DFT results

Calculations on AlAuSr2 in R3m with r²SCAN+rVV10 yield a density of states at the Fermi level with spin-orbit coupling of 0.61 per eV per atom.
Calculations on Ti6CrIr5 in Cmmm with r2SCAN yield a density of states at the Fermi level with spin-orbit coupling of 0.60 per eV per atom and a SOC-corrected cohesive energy of 6.10 eV/atom.
With r2SCAN, we obtain for Al4Au3La in P4/mmm a density of states at the Fermi level with spin-orbit coupling of 0.44 per eV per atom.
Calculations on CFe2Sn2Th2 in C2/m with r2SCAN yield a density of states at the Fermi level with spin-orbit coupling of 0.32 per eV per atom.
With r2SCAN, we obtain for TiPtCu in I4mm a density of states at the Fermi level with spin-orbit coupling of 0.49 per eV per atom and a SOC-corrected cohesive energy of 5.23 eV/atom.
Calculations on SbTi2V in P42/mmc with r2SCAN yield a density of states at the Fermi level with spin-orbit coupling of 1.07 per eV per atom.
Calculations on Al3Ca2Pt4Zn in P-4m2 with r2SCAN yield a density of states at the Fermi level with spin-orbit coupling of 0.35 per eV per atom and a SOC-corrected cohesive energy of 4.71 eV/atom.
With r2SCAN, we obtain for Mg2NiIrGe2 in Ibam a density of states at the Fermi level with spin-orbit coupling of 0.43 per eV per atom.